DFT results

Compound  Space group  Functional  Result  measured
HfSiSe (hafnium silicon selenide)  P4/nmm  r²SCAN  density 8.20 g/cm³; energy above competing phases -36 meV/atom; cohesive energy 5.62 eV/atom; states at Fermi level 0.17 per eV per atom  density 8.65 g/cm³ (tetragonal, X-ray density)
Cr<sub>2</sub>O<sub>10</sub>TiV<sub>2</sub>  Pm  r2SCAN+U  density 4.08 g/cm³; energy above competing phases 17 meV/atom  -
Ag<sub>2</sub>As<sub>2</sub>O<sub>7</sub>Sr  P1  r²SCAN  density 5.25 g/cm³; cohesive energy 4.23 eV/atom  -
KTe<sub>10</sub>Zr<sub>5</sub>  P-1  r2SCAN+rVV10  density 4.98 g/cm³; energy above competing phases 21 meV/atom; cohesive energy 4.57 eV/atom; states at Fermi level 0.38 per eV per atom  -
In<sub>2</sub>PtSr  Cmcm  r²SCAN  density 8.65 g/cm³; energy above competing phases -33 meV/atom; cohesive energy 3.87 eV/atom; states at Fermi level 0.41 per eV per atom  -
Ga<sub>16</sub>Hf<sub>6</sub>Rh<sub>7</sub>  Fm-3m  r²SCAN  density 10.5 g/cm³  -
CoLaSi  P4/nmm  PBEsol  density 6.55 g/cm³  -
NiSb<sub>2</sub>Ti  P-3m1  PBEsol  density 7.74 g/cm³; energy above competing phases 114 meV/atom; states at Fermi level 0.67 per eV per atom  -
LiCaNi2As2  #164  r²SCAN  density 5.52 g/cm³; energy above competing phases 16 meV/atom; states at Fermi level 0.55 per eV per atom  -
Al<sub>2</sub>Ru  Cmcm  r²SCAN  density 6.248 g/cm³; mean distance to the nearest neighbour 2.568 Å; lattice constant a 3.142 Å; lattice constant b 12.67 Å; lattice constant c 4.139 Å; shortest distance from Ru to another atom 2.548 Å  Al2Ru (Fddd): density 6.206 g/cm³ (X-ray)
AsOsP  P2/m  r2SCAN+rVV10  density 10.37 g/cm³; energy above competing phases 42 meV/atom; cohesive energy 5.48 eV/atom  -
B<sub>6</sub>VW<sub>2</sub>  R-3m  r2SCAN+rVV10  density 10.33 g/cm³; energy above competing phases 13 meV/atom; cohesive energy 7.11 eV/atom; states at Fermi level 0.32 per eV per atom  -